Computed values

1. LaZn [#221], (110) in-plane biaxial strain of -1%: DFT (PBEsol) lowest zone-center optical phonon frequency (negative if imaginary) 120.0 cm-1
2. CuMnF₄ [#7]: r2SCAN+U maximum local moment m_max 4.21 μ_B, net magnetization 0.64 T, energetic preference for ferromagnetism over the lowest-lying alternative ordering -40 meV per magnetic atom